Simulation summary

At the HSE06 level, Ag₆InSb (No. 139) shows a bulk modulus B of 75 GPa.

At the r2SCAN+rVV10 level, K6CoSe4 (P63mc) shows a bulk modulus B of 23 GPa.

At the r2SCAN level, HfTaAg (P4/nmm) shows a bulk modulus B of 145 GPa.

At the r2SCAN level, Ta₆RhAu (No. 200) shows a bulk modulus B of 227 GPa.

At the PBEsol level, TiWRhAl3 (Amm2) shows a bulk modulus B of 168 GPa.

According to r2SCAN, β-CeIr₂Si₂ has a bulk modulus B of 177 GPa.

According to PBEsol, Ta₅WV₄ (No. 123) has a bulk modulus B of 212 GPa.

At the r2SCAN level, V5CrGe2 (P-4m2) shows a bulk modulus B of 174 GPa.

At the r2SCAN+rVV10 level, Sr₁₁InSb₉ (No. 45) shows a bulk modulus B of 35 GPa.

At the r2SCAN level, ScTi₃Rh₁₂ (No. 123) shows a bulk modulus B of 238 GPa.

According to r2SCAN, K₂Hf₃OF₁₂ (No. 166) has a bulk modulus B of 65 GPa.

According to r2SCAN+U, Ba₂FeO₄ (No. 139) has a bulk modulus B of 102 GPa.